crystal	space group	method	unit-cell volume (Z = 2) [Å³]
V3O7(OH)	P21/m	r2SCAN+rVV10	262.8